DFT results

Cd₂ZnAl₃La₆ (Cmmm, orthorhombic) | GGA-PBEsol | cell volume V: 646.7 Å³ | number of formula units Z: 2 | volume per atom: 26.95 Å³